Simulation summary

crystal; space group; functional; unscreened plasma frequency [eV]; root mean square (RMS) electron velocity on the Fermi surface [×10⁵ m/s]; resistivity–mean free path product (ρλ) [×10⁻¹⁶ Ω m²]
V6CrRu; Pm-3, #200; r²SCAN; 2.51; 1.97; 17.1